ZrTiMo (Imma) by r2SCAN meta-GGA => zirconium electric field gradient (Vzz) 4.13 ×10²¹ V/m², Zr quadrupolar asymmetry parameter ηQ 0.97, magnitude of e²qQ/h at the Zr site 17.6 MHz, Zr NQR frequency ν_NQR (highest line) 4.67 MHz, titanium electric field gradient (Vzz) 2.40 ×10²¹ V/m², Ti quadrupolar asymmetry parameter ηQ 0.85